DFT results

Q: What does r2SCAN+rVV10 give for orthorhombic K₃Na₂P₃Sn [No. 64]?
A: The Pugh's ratio B/G is 1.75, the longitudinal wave speed cL is 4.24 km s⁻¹, the transverse sound velocity is 2.42 km s⁻¹, the Debye velocity is 2.68 km s⁻¹, the Debye temperature (ΘD) is 266 K and the κ_min is 0.56 W/(m K).

Q: What does r²SCAN give for Y4RuAu [C2/c] (remark: metallic, and in good metals electrons carry most of the heat)?
A: The Pugh's ratio B/G is 2.43, the longitudinal wave speed cL is 3.66 km s⁻¹, the transverse sound velocity is 1.88 km s⁻¹, the Debye velocity is 2.11 km s⁻¹, the Debye temperature (ΘD) is 212 K and the κ_min is 0.47 W/(m K).

Q: What does r²SCAN give for cubic AlCoRhTi [No. 216] (remark: metallic, and in good metals electrons carry most of the heat)?
A: The Pugh's ratio B/G is 1.88, the longitudinal wave speed cL is 6.65 km s⁻¹, the transverse sound velocity is 3.71 km s⁻¹, the Debye velocity is 4.13 km s⁻¹, the Debye temperature (ΘD) is 519 K and the κ_min is 1.4 W/(m K).

Q: What does r2SCAN+rVV10 give for orthorhombic F₂NiO₄ [No. 29]?
A: The Pugh's ratio B/G is 2.02, the longitudinal wave speed cL is 2.95 km s⁻¹, the transverse sound velocity is 1.61 km s⁻¹, the Debye velocity is 1.79 km s⁻¹, the Debye temperature (ΘD) is 229 K and the κ_min is 0.63 W/(m K).

Task: estimate the r2SCAN+U+rVV10 result for WCl4 [P-1].
Answer: Pugh's ratio B/G 1.80, longitudinal wave speed cL 2.66 km s⁻¹, transverse sound velocity 1.50 km s⁻¹, Debye velocity 1.67 km s⁻¹, Debye temperature (ΘD) 171 K and κ_min 0.37 W/(m K)

Q: What does r²SCAN give for monoclinic C₄Hf₅O [No. 12] (remark: metallic, and in good metals electrons carry most of the heat)?
A: The Pugh's ratio B/G is 1.30, the longitudinal wave speed cL is 6.15 km s⁻¹, the transverse sound velocity is 3.79 km s⁻¹, the Debye velocity is 4.18 km s⁻¹, the Debye temperature (ΘD) is 538 K and the κ_min is 1.4 W/(m K).

Q: What does r2SCAN+rVV10 give for orthorhombic ordered SnSe₁.₅S₀.₅ [No. 31]?
A: The Pugh's ratio B/G is 1.57, the longitudinal wave speed cL is 3.32 km s⁻¹, the transverse sound velocity is 1.95 km s⁻¹, the Debye velocity is 2.16 km s⁻¹, the Debye temperature (ΘD) is 219 K and the κ_min is 0.46 W/(m K).

Q: What does r²SCAN give for Sr3Zn2Ge2 [C2/m] (remark: metallic, and in good metals electrons carry most of the heat)?
A: The Pugh's ratio B/G is 1.68, the longitudinal wave speed cL is 3.87 km s⁻¹, the transverse sound velocity is 2.23 km s⁻¹, the Debye velocity is 2.47 km s⁻¹, the Debye temperature (ΘD) is 245 K and the κ_min is 0.51 W/(m K).

Task: estimate the r2SCAN+rVV10 result for tetragonal C₄H₂₀FO₄P [No. 88].
Answer: Pugh's ratio B/G 2.62, longitudinal wave speed cL 4.63 km s⁻¹, transverse sound velocity 2.33 km s⁻¹, Debye velocity 2.61 km s⁻¹, Debye temperature (ΘD) 396 K and κ_min 1.3 W/(m K)

Q: What does r²SCAN give for triclinic Ag₂AuSn₂ [No. 2] (remark: metallic, and in good metals electrons carry most of the heat)?
A: The Pugh's ratio B/G is 4.18, the longitudinal wave speed cL is 3.01 km s⁻¹, the transverse sound velocity is 1.28 km s⁻¹, the Debye velocity is 1.45 km s⁻¹, the Debye temperature (ΘD) is 154 K and the κ_min is 0.39 W/(m K).

Task: estimate the r²SCAN result for monoclinic Ag₃SnZn [No. 11] (remark: metallic, and in good metals electrons carry most of the heat).
Answer: Pugh's ratio B/G 3.33, longitudinal wave speed cL 3.58 km s⁻¹, transverse sound velocity 1.66 km s⁻¹, Debye velocity 1.87 km s⁻¹, Debye temperature (ΘD) 209 K and κ_min 0.54 W/(m K)

Q: What does r²SCAN give for Y4MgAg5 [P4/mmm] (remark: metallic, and in good metals electrons carry most of the heat)?
A: The Pugh's ratio B/G is 2.51, the longitudinal wave speed cL is 4.01 km s⁻¹, the transverse sound velocity is 2.04 km s⁻¹, the Debye velocity is 2.29 km s⁻¹, the Debye temperature (ΘD) is 240 K and the κ_min is 0.56 W/(m K).

Q: What does r²SCAN give for cubic Co₁₂Pt₁₇ [No. 217] (remark: metallic, and in good metals electrons carry most of the heat)?
A: The Pugh's ratio B/G is 4.11, the longitudinal wave speed cL is 4.32 km s⁻¹, the transverse sound velocity is 1.85 km s⁻¹, the Debye velocity is 2.09 km s⁻¹, the Debye temperature (ΘD) is 260 K and the κ_min is 0.78 W/(m K).

Task: estimate the r²SCAN result for cubic F₆SnTi [No. 225].
Answer: Pugh's ratio B/G 3.75, longitudinal wave speed cL 5.02 km s⁻¹, transverse sound velocity 2.22 km s⁻¹, Debye velocity 2.51 km s⁻¹, Debye temperature (ΘD) 278 K and κ_min 0.73 W/(m K)

Task: estimate the r2SCAN+rVV10 result for C10H10Cu3N4O12 [P21/c].
Answer: Pugh's ratio B/G 1.98, longitudinal wave speed cL 4.85 km s⁻¹, transverse sound velocity 2.66 km s⁻¹, Debye velocity 2.97 km s⁻¹, Debye temperature (ΘD) 424 K and κ_min 1.3 W/(m K)

Q: What does r²SCAN give for BaSrAg2In2 [P-3m1] (remark: metallic, and in good metals electrons carry most of the heat)?
A: The Pugh's ratio B/G is 2.63, the longitudinal wave speed cL is 2.99 km s⁻¹, the transverse sound velocity is 1.50 km s⁻¹, the Debye velocity is 1.68 km s⁻¹, the Debye temperature (ΘD) is 160 K and the κ_min is 0.34 W/(m K).

Task: estimate the r²SCAN result for orthorhombic FeNbPtRu [No. 47] (remark: metallic, and in good metals electrons carry most of the heat).
Answer: Pugh's ratio B/G 2.13, longitudinal wave speed cL 5.52 km s⁻¹, transverse sound velocity 2.96 km s⁻¹, Debye velocity 3.31 km s⁻¹, Debye temperature (ΘD) 403 K and κ_min 1.1 W/(m K)

Task: estimate the r²SCAN result for hexagonal Ga₁₂La₂Pt₇ [No. 174] (remark: metallic, and in good metals electrons carry most of the heat).
Answer: Pugh's ratio B/G 3.03, longitudinal wave speed cL 4.00 km s⁻¹, transverse sound velocity 1.92 km s⁻¹, Debye velocity 2.15 km s⁻¹, Debye temperature (ΘD) 247 K and κ_min 0.65 W/(m K)

Task: estimate the r²SCAN result for tetragonal Hf₄N₅Nb [No. 87] (remark: metallic, and in good metals electrons carry most of the heat).
Answer: Pugh's ratio B/G 1.78, longitudinal wave speed cL 6.28 km s⁻¹, transverse sound velocity 3.55 km s⁻¹, Debye velocity 3.95 km s⁻¹, Debye temperature (ΘD) 522 K and κ_min 1.5 W/(m K)

Task: estimate the r2SCAN+U result for monoclinic chromium tantalate (CrTaO₄) [No. 12].
Answer: Pugh's ratio B/G 2.44, longitudinal wave speed cL 6.67 km s⁻¹, transverse sound velocity 3.43 km s⁻¹, Debye velocity 3.85 km s⁻¹, Debye temperature (ΘD) 493 K and κ_min 1.4 W/(m K)

Task: estimate the r²SCAN result for orthorhombic Ba₃Si₃Zn [No. 44] (remark: metallic, and in good metals electrons carry most of the heat).
Answer: Pugh's ratio B/G 1.51, longitudinal wave speed cL 4.00 km s⁻¹, transverse sound velocity 2.37 km s⁻¹, Debye velocity 2.62 km s⁻¹, Debye temperature (ΘD) 252 K and κ_min 0.51 W/(m K)

Q: What does r2SCAN+U give for cubic Cu₃LaMn₄O₁₂ [No. 204] (remark: metallic, and in good metals electrons carry most of the heat)?
A: The Pugh's ratio B/G is 2.02, the longitudinal wave speed cL is 7.48 km s⁻¹, the transverse sound velocity is 4.08 km s⁻¹, the Debye velocity is 4.56 km s⁻¹, the Debye temperature (ΘD) is 634 K and the κ_min is 1.9 W/(m K).

Task: estimate the r2SCAN+rVV10 result for monoclinic AgCuK₄Sb₂ [No. 12].
Answer: Pugh's ratio B/G 2.14, longitudinal wave speed cL 3.06 km s⁻¹, transverse sound velocity 1.64 km s⁻¹, Debye velocity 1.83 km s⁻¹, Debye temperature (ΘD) 171 K and κ_min 0.35 W/(m K)

Q: What does r2SCAN+rVV10 give for orthorhombic Ba₄InO₂ [No. 46] (remark: metallic, and in good metals electrons carry most of the heat)?
A: The Pugh's ratio B/G is 2.76, the longitudinal wave speed cL is 2.76 km s⁻¹, the transverse sound velocity is 1.36 km s⁻¹, the Debye velocity is 1.53 km s⁻¹, the Debye temperature (ΘD) is 145 K and the κ_min is 0.31 W/(m K).

Q: What does r²SCAN give for orthorhombic Ni₂Si₃Sr [No. 63] (remark: metallic, and in good metals electrons carry most of the heat)?
A: The Pugh's ratio B/G is 2.05, the longitudinal wave speed cL is 6.22 km s⁻¹, the transverse sound velocity is 3.38 km s⁻¹, the Debye velocity is 3.77 km s⁻¹, the Debye temperature (ΘD) is 452 K and the κ_min is 1.2 W/(m K).

Task: estimate the r²SCAN result for tetragonal HfScZn₂ [No. 123] (remark: metallic, and in good metals electrons carry most of the heat).
Answer: Pugh's ratio B/G 2.13, longitudinal wave speed cL 4.48 km s⁻¹, transverse sound velocity 2.41 km s⁻¹, Debye velocity 2.69 km s⁻¹, Debye temperature (ΘD) 305 K and κ_min 0.75 W/(m K)

Task: estimate the r²SCAN result for trigonal manganese(II) hexacyanoferrate(II) (Mn₂Fe(CN)₆) [No. 162].
Answer: Pugh's ratio B/G 2.31, longitudinal wave speed cL 6.51 km s⁻¹, transverse sound velocity 3.41 km s⁻¹, Debye velocity 3.82 km s⁻¹, Debye temperature (ΘD) 480 K and κ_min 1.3 W/(m K)

Task: estimate the r²SCAN result for Y2SiO4S [Pbcm].
Answer: Pugh's ratio B/G 1.42, longitudinal wave speed cL 6.50 km s⁻¹, transverse sound velocity 3.91 km s⁻¹, Debye velocity 4.33 km s⁻¹, Debye temperature (ΘD) 535 K and κ_min 1.4 W/(m K)

Q: What does r2SCAN+U give for orthorhombic Ba₄NiO₈Sb [No. 65]?
A: The Pugh's ratio B/G is 2.72, the longitudinal wave speed cL is 4.82 km s⁻¹, the transverse sound velocity is 2.39 km s⁻¹, the Debye velocity is 2.69 km s⁻¹, the Debye temperature (ΘD) is 320 K and the κ_min is 0.86 W/(m K).

Task: estimate the r2SCAN+rVV10 result for triclinic AlInSeTe₃Zn [No. 1].
Answer: Pugh's ratio B/G 1.80, longitudinal wave speed cL 3.46 km s⁻¹, transverse sound velocity 1.95 km s⁻¹, Debye velocity 2.17 km s⁻¹, Debye temperature (ΘD) 208 K and κ_min 0.42 W/(m K)

Task: estimate the r2SCAN+rVV10 result for rhombohedral Cl₆PaSr [No. 148].
Answer: Pugh's ratio B/G 2.20, longitudinal wave speed cL 2.85 km s⁻¹, transverse sound velocity 1.51 km s⁻¹, Debye velocity 1.69 km s⁻¹, Debye temperature (ΘD) 161 K and κ_min 0.33 W/(m K)

Q: What does r²SCAN give for monoclinic O₈TlV₃ [No. 11]?
A: The Pugh's ratio B/G is 2.12, the longitudinal wave speed cL is 3.25 km s⁻¹, the transverse sound velocity is 1.75 km s⁻¹, the Debye velocity is 1.95 km s⁻¹, the Debye temperature (ΘD) is 243 K and the κ_min is 0.66 W/(m K).